{"compound": "AgMo6Pt", "space_group": "Pm-3, #200", "method": "PET-OMAD-S (machine-learned potential)", "cell volume per atom [Å³ per atom]": 15}